Computed values

rhombohedral Ge3Si6C (No. 160) / PBEsol / lowest optical phonon at the zone centre (negative if imaginary): 60.72 cm⁻¹
cubic strontium pyroniobate (No. 227), (111)-oriented surface / r²SCAN (remark: may be polar) / surface energy: 1.66 J/m2
LiTbSe2 (R-3m), As on Se's site, in the growth that favours it most / r2SCAN with HSE06 band edges / formation energy with Fermi level at valence band top (charge +3): 0.71 eV / formation energy with Fermi level at valence band top (charge +2): 1.30 eV / formation energy with Fermi level at valence band top (charge +1): 1.13 eV / formation energy with Fermi level at valence band top (charge 0): 1.35 eV / formation energy with Fermi level at valence band top (charge -1): 2.19 eV
tetragonal Ba2Sr2As2O (No. 139) / r2SCAN + spin-orbit coupling (remark: The undoped crystal's own electrons and holes change the coefficient by 10 μV/K or more up to 10¹⁸ per cm³ at 900 K, and the second set's often at heavier doping and lower temperature too. Those values hang on the gap, and on giving electrons and holes the same relaxation time. r2SCAN usually makes a gap too narrow. HSE06 gives these bands a gap of 1.07 eV) / undoped Seebeck coefficient (a, 600 K): -142 μV/K / undoped Seebeck coefficient (a, 900 K): -171 μV/K / undoped Seebeck coefficient (c, 600 K): -300 μV/K / undoped Seebeck coefficient (c, 900 K): -254 μV/K
tetragonal Zr2TiAuO (No. 123) / r²SCAN / reflectance (450 nm): 55 % / reflectance (550 nm): 54 % / reflectance (633 nm): 56 % / reflectance (650 nm): 57 %
Tl4CePm3S8 (R-3m) / r2SCAN+rVV10 shifted to the HSE06 gap (remark: 4f levels left out) / calculated onset above band gap: 1.83 eV / onset of direct absorption at 10 per μm: 4.70 eV / direct absorption at 589 nm: 0.00 per μm / efficiency of an ideal solar cell 0.5 μm thick by direct absorption: 5.5 %
Na3Tl3MnI8 (R-3m) / r2SCAN+U+rVV10 / magnetic moment: 0.00 μB/atom
Cd3ZnTe4 (P-43m), V on Zn's site / r2SCAN+rVV10 with HSE06 band edges / unpaired electrons (charge +1): 2 / unpaired electrons (charge 0): 3
orthorhombic Ba3GeSe4 (No. 31) / HSE06 / electronic permittivity: 5.36 / refractive index: 2.32 / birefringence: 0.161 / reflectance below the gap: 0.157 / electronic polarisability: 38.7 Å³ per formula unit
TiAg2 (P4/nmm) / OFR2 / volume: 16.8 Å³/atom
cubic La3CBi (No. 221) / r2SCAN+rVV10 / shear modulus: 41.3 GPa / Young's modulus: 103 GPa / Poisson ratio: 0.24 / density: 7.53 g/cm³ / hydrostatic bulk modulus: 66.8 GPa / universal anisotropy index: 0.20
trigonal NaIn2AlCl6 (No. 164) / r2SCAN+rVV10 shifted to the HSE06 gap / onset of direct absorption at 1 per μm: 4.54 eV / calculated onset above band gap: 0.00 eV / onset of direct absorption at 10 per μm: 4.59 eV / direct absorption at 589 nm: 0.00 per μm / efficiency of an ideal solar cell 0.5 μm thick by direct absorption: 0.0 %